DFT results

When ScTi2O5 (Cc) is calculated with r2SCAN+U, the net moment is 0.1 μB/atom.

We ran r2SCAN meta-GGA on tetragonal VPt9Ga2 (P4/mmm) and found that its net moment is 0.1 μB/atom.